| crystal | space group | theory | result |
|---|---|---|---|
| Pt2Te3 | R-3c | r²SCAN+rVV10 | states at the Fermi level per eV per atom of its element (Pt 5d) 0.38; states at the Fermi level per eV per atom of its element (Te 5s) 0.050; states at the Fermi level per eV per atom of its element (Te 5p) 0.40 |
| KLa4Te5 | Immm | r²SCAN+rVV10 | states at the Fermi level per eV per atom of its element (La 5d) 0.81; states at the Fermi level per eV per atom of its element (La 4f) 0.18; states at the Fermi level per eV per atom of its element (Te 5s) 0.002; states at the Fermi level per eV per atom of its element (Te 5p) 0.053 |
| Ag6InO11N | Fmm2 | DFT (r2SCAN) | states at the Fermi level per eV per atom of its element (Ag 4d) 0.45; states at the Fermi level per eV per atom of its element (In 5s) 0.00; states at the Fermi level per eV per atom of its element (In 5p) 0.066; states at the Fermi level per eV per atom of its element (N 2p) 0.007; states at the Fermi level per eV per atom of its element (O 2p) 0.32 |
| FePd6In | P4/mmm | DFT (r2SCAN) | states at the Fermi level per eV per atom of its element (Fe 3d) 0.38; states at the Fermi level per eV per atom of its element (Pd 4d) 0.55; states at the Fermi level per eV per atom of its element (In 5s) 0.12; states at the Fermi level per eV per atom of its element (In 5p) 0.16 |
| Hf2TiIr2In3 | Amm2 | DFT (r2SCAN) | states at the Fermi level per eV per atom of its element (Hf 5d) 0.28; states at the Fermi level per eV per atom of its element (Ti 3d) 0.52; states at the Fermi level per eV per atom of its element (Ir 5d) 0.27; states at the Fermi level per eV per atom of its element (In 5s) 0.026; states at the Fermi level per eV per atom of its element (In 5p) 0.12 |
| Ag2Tl2Se3S | C2 | r²SCAN+rVV10 | states at the Fermi level per eV per atom of its element (Tl 6s) 0.00; states at the Fermi level per eV per atom of its element (Tl 6p) 0.00; states at the Fermi level per eV per atom of its element (Ag 4d) 0.005; states at the Fermi level per eV per atom of its element (Se 4p) 0.009; states at the Fermi level per eV per atom of its element (S 3p) 0.007 |
| Zn2Ir2LaB | P4/mmm | DFT (r2SCAN) | states at the Fermi level per eV per atom of its element (La 5d) 0.41; states at the Fermi level per eV per atom of its element (La 4f) 0.049; states at the Fermi level per eV per atom of its element (Ir 5d) 0.15; states at the Fermi level per eV per atom of its element (Zn 3d) 0.008; states at the Fermi level per eV per atom of its element (B 2p) 0.041 |
| Y2ScMg | P4/mmm | DFT (r2SCAN) | states at the Fermi level per eV per atom of its element (Y 4d) 0.93; states at the Fermi level per eV per atom of its element (Sc 3d) 0.89 |
| IrRuBaSi2 | I-4m2 | DFT (r2SCAN) | states at the Fermi level per eV per atom of its element (Ba 5d) 0.31; states at the Fermi level per eV per atom of its element (Ru 4d) 0.51; states at the Fermi level per eV per atom of its element (Ir 5d) 0.24; states at the Fermi level per eV per atom of its element (Si 3p) 0.20 |
| TaBa2S4 | I4/mmm | r²SCAN+rVV10 | states at the Fermi level per eV per atom of its element (Ba 5d) 0.092; states at the Fermi level per eV per atom of its element (Ta 5d) 1.25; states at the Fermi level per eV per atom of its element (S 3p) 0.10 |
| LuRh3B | Pm-3m | DFT (r2SCAN) | states at the Fermi level per eV per atom of its element (Lu 5d) 0.050; states at the Fermi level per eV per atom of its element (Lu 4f) 0.001; states at the Fermi level per eV per atom of its element (Rh 4d) 0.98; states at the Fermi level per eV per atom of its element (B 2p) 0.018 |
| PuUK2S4 | P2/m | r²SCAN+rVV10 | states at the Fermi level per eV per atom of its element (U 6d) 0.14; states at the Fermi level per eV per atom of its element (U 5f) 0.83; states at the Fermi level per eV per atom of its element (Pu 6d) 0.055; states at the Fermi level per eV per atom of its element (Pu 5f) 1.44; states at the Fermi level per eV per atom of its element (S 3p) 0.030 |
| Mo2Pt | I41/amd | DFT (r2SCAN) | states at the Fermi level per eV per atom of its element (Mo 4d) 0.97; states at the Fermi level per eV per atom of its element (Pt 5d) 0.49 |
| In4NiLa | Pmma | DFT (r2SCAN) | states at the Fermi level per eV per atom of its element (La 5d) 1.09; states at the Fermi level per eV per atom of its element (La 4f) 0.15; states at the Fermi level per eV per atom of its element (Ni 3d) 0.73; states at the Fermi level per eV per atom of its element (In 5s) 0.13; states at the Fermi level per eV per atom of its element (In 5p) 0.25 |
| Pt2Sr2Ba | P4/mbm | DFT (r2SCAN) | states at the Fermi level per eV per atom of its element (Ba 5d) 0.30; states at the Fermi level per eV per atom of its element (Sr 4d) 0.13; states at the Fermi level per eV per atom of its element (Pt 5d) 0.054 |
| AlPdSm | Pnma | DFT (r2SCAN) | states at the Fermi level per eV per atom of its element (Sm 5d) 0.64; states at the Fermi level per eV per atom of its element (Pd 4d) 0.12; states at the Fermi level per eV per atom of its element (Al 3p) 0.43 |
| Ga2Ca3GeSi | Imm2 | DFT (r2SCAN) | states at the Fermi level per eV per atom of its element (Ca 3d) 0.27; states at the Fermi level per eV per atom of its element (Ga 4s) 0.039; states at the Fermi level per eV per atom of its element (Ga 4p) 0.20; states at the Fermi level per eV per atom of its element (Ge 4s) 0.002; states at the Fermi level per eV per atom of its element (Ge 4p) 0.14; states at the Fermi level per eV per atom of its element (Si 3p) 0.15 |
| In2MnSc6 | P-62m | DFT (r2SCAN) | states at the Fermi level per eV per atom of its element (Sc 3d) 0.79; states at the Fermi level per eV per atom of its element (Mn 3d) 0.55; states at the Fermi level per eV per atom of its element (In 5s) 0.015; states at the Fermi level per eV per atom of its element (In 5p) 0.24 |
| Mn3V2Ge2 | R3m | DFT (r2SCAN) | states at the Fermi level per eV per atom of its element (V 3d) 0.58; states at the Fermi level per eV per atom of its element (Mn 3d) 0.66; states at the Fermi level per eV per atom of its element (Ge 4s) 0.023; states at the Fermi level per eV per atom of its element (Ge 4p) 0.27 |
| BiSn2Y6Te3 | C2/m | r²SCAN+rVV10 | states at the Fermi level per eV per atom of its element (Te 5p) 0.043 |
| Sc8C4O | R-3m | DFT (r2SCAN) | states at the Fermi level per eV per atom of its element (Sc 3d) 0.34; states at the Fermi level per eV per atom of its element (C 2p) 0.066; states at the Fermi level per eV per atom of its element (O 2p) 0.010 |
| AlIrRhFe | F-43m | DFT (r2SCAN) | states at the Fermi level per eV per atom of its element (Fe 3d) 1.01; states at the Fermi level per eV per atom of its element (Rh 4d) 0.58; states at the Fermi level per eV per atom of its element (Ir 5d) 0.22; states at the Fermi level per eV per atom of its element (Al 3p) 0.14 |
| PtNb2Se2S4 | C2/m | r²SCAN+rVV10 | states at the Fermi level per eV per atom of its element (Pt 5d) 0.10; states at the Fermi level per eV per atom of its element (Nb 4d) 0.29; states at the Fermi level per eV per atom of its element (Se 4p) 0.078; states at the Fermi level per eV per atom of its element (S 3p) 0.054 |
| Pd8SiSb2 | C2/m | DFT (r2SCAN) | states at the Fermi level per eV per atom of its element (Pd 4d) 0.20; states at the Fermi level per eV per atom of its element (Si 3p) 0.23; states at the Fermi level per eV per atom of its element (Sb 5s) 0.055; states at the Fermi level per eV per atom of its element (Sb 5p) 0.37 |